First-principles data

K<sub>2</sub>TeO<sub>3</sub> in #147, temperature: 250 / Boltzmann equation in r2SCAN / mean lattice thermal conductivity at 250 K by the Boltzmann equation in r2SCAN 1.01 W/(m K) / lattice thermal conductivity in its worst direction at 250 K by the Boltzmann equation in r2SCAN 0.86 W/(m K) / ratio of the best direction's lattice thermal conductivity to the worst's at 250 K by the Boltzmann equation in r2SCAN 1.25 / mean width of the phonons, as a share of their frequency, at 250 K by the Boltzmann equation in r2SCAN 6.4 % / share of the lattice thermal conductivity that is tunnelling between modes at 250 K by the Boltzmann equation in r2SCAN 26 %